Crystal  Space group  Case  Method  Remark  Result
RaMgPH  P3m1  (0001) in-plane biaxial strain of -1%  rVV10+SOC  -  strain energy 1.477 meV/atom; mean in-plane stress (negative in compression) -1.067 GPa
MAX-phase Zr2InN  -  -1% [0001] uniaxial strain  CHGNet 0.3.0 (machine-learned potential)  -  strain energy 0.406 meV/atom; uniaxial stress σ (positive in tension) -0.762 GPa
In2TeS  Pmn2_1  +2% [001] uniaxial strain  DFT-r2SCAN  -  strain energy 2.525 meV/atom; uniaxial stress σ (positive in tension) 1.349 GPa
moganite (SiO2)  C2/c  [100] axis strained by +3%, remaining dimensions unchanged  BKS (force field)  doubtful  strain energy 4.849 meV/atom; uniaxial stress σ (positive in tension) 4.215 GPa
Li2MgHgF6  R3  [0001] axis strained by +3%, remaining dimensions unchanged  DFT-PBEsol  -  strain energy 2.138 meV/atom; uniaxial stress σ (positive in tension) 1.957 GPa
W2Mo2S7Se  P3m1  +1.5% biaxial strain in the (0001) plane, other dimensions held  PET-OMAD-S+D3(BJ) (machine-learned potential)  -  strain energy 7.116 meV/atom; mean in-plane stress (negative in compression) 4.404 GPa
Be2Zn3S4Se  I-4m2  sheared by +1.2% between the [100] and [001] axes  PET-OMat-S (machine-learned potential)  -  strain energy 0.423 meV/atom; shear stress component 0.621 GPa
MoSi2-type Ti2Pd  I4/mmm  +2.25% shear strain between [100] and [001]  EAM (force field)  -  strain energy 2.155 meV/atom; shear stress component 1.784 GPa
Ba2SrH3O3Br3  R3  [11-20] axis strained by +2%, remaining dimensions unchanged  SevenNet-l3i5 (machine-learned potential)  -  strain energy 1.540 meV/atom; uniaxial stress σ (positive in tension) 1.097 GPa
KAlSiO4  I-4  +3.6% biaxial strain in (110), no Poisson relaxation  DFT-r2SCAN  -  strain energy 16.01 meV/atom; mean in-plane stress (negative in compression) 4.346 GPa
A15 V3Co  -  (110) in-plane biaxial strain of +1%  MEAM (force field)  -  strain energy 2.190 meV/atom; mean in-plane stress (negative in compression) 2.713 GPa
Pt5SSe8Te  P3m1  -1% biaxial strain in the (0001) plane  r2SCAN+D3(BJ)  -  strain energy 2.065 meV/atom; mean in-plane stress (negative in compression) -1.717 GPa
Sc4TeSe5  C2  +2.4% uniaxial strain along [100]  PET-OMat-S (machine-learned potential)  -  strain energy 2.682 meV/atom; uniaxial stress σ (positive in tension) 1.463 GPa
Sr2ScNbO6  C2/m  sheared by +3.6% between the [001] and [010] axes  DFT-PBEsol  -  strain energy 2.276 meV/atom; shear stress component 1.806 GPa
ZrSn2S3Se3  P3m1  -1% biaxial strain in the (0001) plane  PET-OMat-S+D3(BJ) (machine-learned potential)  -  strain energy 2.157 meV/atom; mean in-plane stress (negative in compression) -1.487 GPa
K2Li2PtO4  C2/m  +1% [001] uniaxial strain  DFT-r2SCAN  -  strain energy 0.365 meV/atom; uniaxial stress σ (positive in tension) 0.955 GPa